With GGA-PBEsol, we obtain for Mg2Ti5C3 in R-3m, No. 166 a volume of the conventional unit cell (hexagonal axes, 30 atoms) of 423.9 Å³.
Calculations on CoVO4 in Cmcm, No. 63 with r²SCAN yield a volume of the conventional unit cell (Z = 4) of 253.9 Å³.
With r²SCAN+rVV10, we obtain for HgSbAs in R3m, No. 160 a volume of the conventional unit cell (hexagonal axes, Z = 3) of 258.5 Å³ and a volume per atom of 28.72 Å³.
With HSE, we obtain for KNaAu2Se2 in Amm2, No. 38 a volume of the conventional unit cell of 356.4 Å³, a number of formula units Z of 2 and a volume per atom of 29.70 Å³.
With GGA-PBE, we obtain for hcp nickel in P6_3/mmc, No. 194 a volume of the conventional unit cell (2 atoms) of 21.84 Å³ and a volume per atom of 10.92 Å³.
With r²SCAN+U, we obtain for vanadium dioxide in P4/mnc, No. 128 a volume of the conventional unit cell (24 atoms) of 272.4 Å³.
With GGA-PBEsol, we obtain for TiMoCo4Ag2 in P-4m2, No. 115 a volume of the conventional unit cell of 102.0 Å³ and a number of atoms in the cell of 8.
With HSEsol, we obtain for BaSm2ZnO5 in Pnma, No. 62 a volume of the conventional unit cell of 510.1 Å³, a number of atoms in the cell of 36 and a volume per atom of 14.17 Å³.
Calculations on Rb2UTaS6 in R-3m, No. 166 with r²SCAN+rVV10 yield a volume of the conventional unit cell (hexagonal axes) of 1605 Å³ and a number of formula units Z of 6.
Calculations on Cs4LaAc3Se8 in R-3m, No. 166 with r²SCAN+rVV10 yield a volume of the conventional unit cell (hexagonal axes) of 1804 Å³ and a number of formula units Z of 3.
Calculations on Pa2O4Te in R-3m, No. 166 with r²SCAN yield a volume of the conventional unit cell (hexagonal axes, Z = 3) of 321.9 Å³.
With vdW-DF-cx, we obtain for Gd3Ga5O12 in Ia-3d a volume of the conventional unit cell (160 atoms) of 1899 Å³.